Computed values

When CaIrSi3 (I4mm) is calculated with r2SCAN+rVV10, the formation energy is -0.67 eV/atom. When Na4BeN2 (R-3m) is calculated with r²SCAN, the formation energy is -0.25 eV/atom. When the yttrium scandium technetium silicide Y2ScTc2Si3 (#63) is calculated with r²SCAN, the formation energy is -0.75 eV/atom. When CoRe2O8 (C2/m) is calculated with r2SCAN+rVV10, the formation energy is -1.67 eV/atom. When the hafnium tin sulfide HfSnS3 (#62) is calculated with r²SCAN, the formation energy is -1.29 eV/atom. When Li3V3O8 (C2) (no spin) is calculated with r²SCAN, the formation energy is -2.48 eV/atom. When Li2CdGeS4 (Pmn21) is calculated with HSEsol, the formation energy is -0.97 eV/atom. When RbBrClF (#99) is calculated with r²SCAN, the formation energy is -1.54 eV/atom.